First-principles data

CuZrGeP (P4/nmm, tetragonal) | DFT-r2SCAN | unscreened plasma energy of free electrons: 2.96 eV | least unscreened plasma energy over polarisations: 1.86 eV | lowest plasmon: 18.34 eV | sunlight absorbed by an opaque piece: 47 % | daylight through a 10 nm film: 23 % | width of hyperbolic range: 0.00 eV
Bi5Ag2Ca5 (C2/m, monoclinic) | r2SCAN+rVV10 | unscreened plasma energy of free electrons: 2.30 eV | least unscreened plasma energy over polarisations: 1.74 eV | lowest plasmon: 11.89 eV | sunlight absorbed by an opaque piece: 53 % | daylight through a 10 nm film: 25 % | width of hyperbolic range: 0.06 eV
NaAg2Cd4 (I4/mmm) | DFT-r2SCAN | unscreened plasma energy of free electrons: 6.35 eV | least unscreened plasma energy over polarisations: 5.71 eV | lowest plasmon: 7.73 eV | plasmonic quality −ε1/ε2 at 633 nm: 1.6 | sunlight absorbed by an opaque piece: 20 % | daylight through a 10 nm film: 28 %
Cu5As2 (Ibam) | DFT-r2SCAN | unscreened plasma energy of free electrons: 4.80 eV | least unscreened plasma energy over polarisations: 4.65 eV | lowest plasmon: 17.37 eV | sunlight absorbed by an opaque piece: 45 % | daylight through a 10 nm film: 22 % | width of hyperbolic range: 0.00 eV